First-principles data

We ran r2SCAN on Fe2UP2 (space group I4/mmm, tetragonal) and found that its shear modulus G is 86.7 GPa, its elastic modulus (E) is 215 GPa, its Poisson's ratio is 0.24, its ρ$_{calc}$ is 9.60 g/cm^3, its K is 137 GPa and its universal anisotropy is 0.23.
We ran r2SCAN on Sc$_{6}$Cu$_{5}$Al (space group Cmmm) and found that its shear modulus G is 42.4 GPa, its elastic modulus (E) is 110 GPa, its Poisson's ratio is 0.30, its ρ$_{calc}$ is 4.88 g/cm^3, its K is 92.2 GPa and its universal anisotropy is 0.46.
When CoGeS (space group Pbca) is calculated with r2SCAN, the shear modulus G is 97 GPa and the elastic modulus (E) is 235 GPa.
When Tb(SeO3)Br (space group Pnma) is calculated with r2SCAN+rVV10, the shear modulus G is 20 GPa and the elastic modulus (E) is 53 GPa.
We ran r2SCAN on CsSeO$_{2}$F (space group Pnma) and found that its shear modulus G is 12 GPa and its elastic modulus (E) is 30 GPa.
When C$_{30}$H$_{20}$Cu$_{4}$N$_{2}$O$_{16}$ (space group P$\bar{1}$) is calculated with r2SCAN+rVV10, the shear modulus G is 14.2 GPa, the elastic modulus (E) is 37.3 GPa, the Poisson's ratio is 0.31, the ρ$_{calc}$ is 2.07 g/cm^3, the K is 26.8 GPa and the universal anisotropy is 8.5.
We ran r2SCAN on HfTiN2 (space group P63/mmc) and found that its shear modulus G is 188 GPa, its elastic modulus (E) is 456 GPa, its Poisson's ratio is 0.21, its ρ$_{calc}$ is 9.88 g/cm^3, its K is 266 GPa and its universal anisotropy is 0.04.
We ran r2SCAN on D8m V$_{5}$Si$_{3}$ and found that its shear modulus G is 134.8 GPa and its elastic modulus (E) is 331 GPa. Experimentally, it has a shear modulus of 101 GPa and a Young's modulus of 257 GPa (D8m).
We ran r2SCAN on Sc2Co2Sn (space group Cmmm) and found that its shear modulus G is 47.6 GPa, its elastic modulus (E) is 123 GPa, its Poisson's ratio is 0.29, its ρ$_{calc}$ is 6.19 g/cm^3, its K is 96.1 GPa and its universal anisotropy is 1.0.
When ZnZrO$_{3}$ (space group R3c) is calculated with r2SCAN, the shear modulus G is 74 GPa and the elastic modulus (E) is 195 GPa.
When Re$_{7}$Ni$_{9}$ (space group I4/mmm) is calculated with r2SCAN, the shear modulus G is 113 GPa and the elastic modulus (E) is 299 GPa.
When NdGa2Al2 (space group I4/mmm) is calculated with r2SCAN, the shear modulus G is 31.2 GPa, the elastic modulus (E) is 83.1 GPa, the Poisson's ratio is 0.33, the ρ$_{calc}$ is 5.72 g/cm^3, the K is 81.9 GPa and the universal anisotropy is 0.58.